Simulation summary

According to r²SCAN, Rb2ZrH6 (space group Ama2) has a convex hull distance ΔE<sub>hull</sub> of 0.0 meV per atom, a cohesive energy (E<sub>coh</sub>) of 2.74 eV/atom and a mass density of 3.39 g/cm^3.